Simulation summary

Q: What does MACE-MPA-0 (machine-learned potential) give for HfRh4In2Si (P4/mmm)?
A: The volume of the unit cell is 127.5 Å³, the number of atoms in the cell is 8 and the volume per atom is 15.93 Å³.

Task: estimate the PBE result for alpha-Ga2O3 (R-3c).
Answer: volume of the unit cell (hexagonal axes) 302.6 Å³ and number of formula units Z 6

Task: estimate the r2SCAN+U result for triclinic Sr16Ni15RuO48 (P1).
Answer: volume of the unit cell 973.6 Å³ and number of atoms in the cell 80

Q: What does r2SCAN give for Ta4Ru3Al (P4/mmm)?
A: The volume of the unit cell is 128.9 Å³ and the number of formula units Z is 1.

Task: estimate the AM05 result for hexagonal Li6InSn (P-6m2).
Answer: volume of the unit cell 148.1 Å³ and number of atoms in the cell 8

Q: What does r2SCAN give for cubic CsRbHgTe (F-43m)?
A: The volume of the unit cell is 688.4 Å³ and the number of atoms in the cell is 16.

Q: What does MACE-MPA-0 (machine-learned potential) give for tetragonal Ru2AgNi (P4mm)?
A: The volume of the unit cell (4 atoms) is 56.58 Å³.

Q: What does HISS give for Cu2Al (P-3m1)?
A: The volume of the unit cell (6 atoms) is 75.58 Å³.